Calculated properties

According to GGA-PBEsol, defect chalcopyrite Ga₂HgTe₄ has a conventional cell volume of 438.0 Å³ and a number of formula units Z of 2. At the GGA-PBE level, Na₂Sb₂S₃Se (Imm2) shows a conventional cell volume of 373.2 Å³ and a number of atoms in the cell of 16. According to PET-OMat-S (machine-learned potential), Zn₆Pt₃Sr₂ (P6̄2m) has a unit cell volume of 224.5 Å³ and a number of formula units Z of 1. According to GGA-PBEsol, SrBa₂Te₃ (P3̄m1) has a unit cell volume of 239.0 Å³, a number of atoms in the cell of 6 and a volume per atom of 39.83 Å³. According to r2SCAN+D4, (H₃O)Cl₃·H₂O (Pc) has a cell volume of 285.2 Å³, a number of atoms in the cell of 20 and a volume per atom of 14.26 Å³. According to r²SCAN, Sc₃SiSe₂ (C2/c) has a cell volume V (Z = 4) of 491.8 Å³. At the SevenNet-0 (machine-learned potential) level, CuS (P3m1) shows a volume of the conventional unit cell (16 atoms) of 281.8 Å³. According to GGA-PBEsol, Al₃Cu₃Ni₃NbTi₂ (Imm2) has a unit cell volume of 310.9 Å³ and a number of atoms in the cell of 24. According to GGA-PBEsol, Y₂NiO₄ (I4/mmm) (remark: doubtful) has a unit cell volume (14 atoms) of 160.6 Å³. At the r2SCAN+rVV10 level, W₂CuBiO₈ (P1̄) shows a volume of the conventional unit cell of 156.7 Å³, a number of atoms in the cell of 12 and a volume per atom of 13.06 Å³. At the r²SCAN level, AlCu₂Pt (F4̄3m) shows a unit cell volume of 209.1 Å³ and a number of atoms in the cell of 16. At the r2SCAN+U level, Mn₂BaO₄ (P2₁/m) shows a unit-cell volume (Z = 2) of 195.2 Å³ and a volume per atom of 13.94 Å³. At the GGA-PBE level, PtFe₂BC (Cmcm) shows a cell volume of 394.8 Å³ and a number of formula units Z of 8. According to r²SCAN, InMg₂Rh₃ (P4/mmm) has a unit-cell volume (6 atoms) of 92.00 Å³. According to r²SCAN, SnDyGe (Cmcm) has a volume of the conventional unit cell (Z = 4) of 283.2 Å³. At the PET-OMAD-S (machine-learned potential) level, Pd₂GeSi (P2₁/m) shows a volume of the unit cell (8 atoms) of 121.5 Å³.